Computed values

[r²SCAN] Ni3Hf4 [P6/mmm], using the Ta4Ni3 cell parameters: mean distance to the nearest neighbour = 2.545 Å, mean distance from the Hf site to its first shell of neighbours = 2.890 Å
[PBEsol] ZnMg2O3 [I4/mmm]: volume = 9.5 Å³/atom
[r²SCAN] LaAgIn [P-62m]: permittivity at 633 nm (ε1) = -4.0, permittivity at 633 nm (ε2) = 25
[r²SCAN] ZnAu2Cu [Fm-3m]: density = 14.46 g/cm³, energy above competing phases = -6 meV/atom, cohesive energy = 3.18 eV/atom, states at Fermi level = 0.27 per eV per atom
[HSE06 with spin–orbit coupling] Rh2O3(III)-type In2O3, holes (remark: The holes are so heavy that they may hop rather than move in bands, which the calculation assumes): Seebeck coefficient at 600 K (doping 1e+18 per cm³) = 881 μV/K, Seebeck coefficient at 600 K (doping 1e+19 per cm³) = 683 μV/K, Seebeck coefficient at 600 K (doping 1e+20 per cm³) = 484 μV/K, Seebeck coefficient at 600 K (doping 1e+21 per cm³) = 286 μV/K
[r²SCAN+rVV10] C9H8MnO6 [P2_1]: electron mass (along b) = 5.0 m_e, electron mass (at 21° from a) = 5.2 m_e, electron mass (at 5° from [10−1]) = 19 m_e
[r²SCAN+rVV10] Bi4Ga2In5 [P-1]: bulk modulus = 35 GPa
[HSE06] ordered ZnSn0.75Ge0.25N2 [P1], pressurized to 15 GPa: lattice constant a = 5.249 Å, lattice constant b = 5.606 Å, lattice constant c = 6.487 Å, density = 6.979 g/cm³, mean distance to the nearest neighbour = 1.936 Å, shortest distance from Ge to its first shell of neighbours = 1.827 Å